DFT results

hybrid DFT (HSE06) gives the KNa2VO4 (100) surface in I-42m (slab thickness = 14.3 Å) a surface ionization potential of 7.06 eV. DFT (r2SCAN) predicts that Ag2Al2Se3S in C2 has an average atomic basin volume of silver from Bader analysis of 22.8 Å3, an average atomic basin volume of aluminum from Bader analysis of 6.0 Å3, an average atomic basin volume of selenium from Bader analysis of 34.1 Å3 and an average atomic basin volume of sulfur from Bader analysis of 29.6 Å3. optB88-vdW gives CoCu5 in P4/mmm (under uniaxial strain of +1.5% in the [001] direction) a net magnetic moment μ of 0.26 Bohr magnetons per atom. HSE06+SOC predicts that mobile holes (h⁺) in Y3AlO6 in R-3 has a thermoelectric power at 300 K and a carrier density of 1e+18 cm⁻³ of 696 μV/K, a thermoelectric power at 300 K and a carrier density of 1e+19 cm⁻³ of 497 μV/K, a thermoelectric power at 300 K and a carrier density of 1e+20 cm⁻³ of 300 μV/K and a thermoelectric power at 300 K and a carrier density of 1e+21 cm⁻³ of 113 μV/K.